Computed values

Task: estimate the DFT (r2SCAN) result for PbAmF7 (space group P21, #4).
Answer: spacing between the uppermost valence band and the next one of like spin 0.00 eV

Task: estimate the DFT (r2SCAN) result for La2TiVS6 (space group P21/c).
Answer: spacing between the uppermost valence band and the next one of like spin 0.01 eV